First-principles data

Compound, Space group, Theory, Result
Nb2PtAu, P4/mmm, PET-OMat-S (machine-learned potential), conventional cell volume 68.17 Å³; number of formula units Z 1; volume per atom 17.04 Å³
Y5Ge3, P63/mcm, PBE, unit-cell volume (Z = 2) 404.3 Å³
FeWCl6, P-31m, r2SCAN+U+rVV10, cell volume (Z = 1) 195.7 Å³; volume per atom 24.46 Å³
LiCu4Cl5, I-4, r2SCAN+rVV10, volume of the conventional unit cell 380.8 Å³; number of formula units Z 2
sphene (CaTiSiO5), C2/c, HSE06, unit cell volume 368.3 Å³; number of atoms in the cell 32
Sc5PSe4, I4/m, r2SCAN, unit cell volume (Z = 2) 404.7 Å³; volume per atom 20.23 Å³
Cd3S2Te, P3m1, HSE06, volume of the conventional unit cell 171.2 Å³; number of atoms in the cell 6; volume per atom 28.53 Å³
Hf4Rh3B3, Pm-3m, r2SCAN, unit-cell volume 295.8 Å³; number of formula units Z 2
Mg3Cu3Sb4, P-43m, PBE, cell volume 249.7 Å³; number of atoms in the cell 10
SbSeBr, P3m1, LDA, conventional cell volume 84.22 Å³; number of formula units Z 1
PdPt3Cu4, Im-3m, EAM (force field), cell volume (Z = 2) 202.0 Å³; volume per atom 12.63 Å³
Ca3La3RuPd5Sn3, Amm2, r2SCAN, unit cell volume 1403 Å³; number of atoms in the cell 60
RbRhTe2, R-3m, r2SCAN, "unit cell volume (hexagonal axes, 12 atoms) 354.3 Å³"
Pb2AlBiO6, I4/m, OFR2, unit-cell volume 255.8 Å³; number of atoms in the cell 20
HfNb2TaN4, P3m1, HSE12+SOC, unit cell volume 85.28 Å³; number of atoms in the cell 8
Ca3PbSe4, R-3m, r2SCAN, "unit cell volume (hexagonal axes, 24 atoms) 649.2 Å³"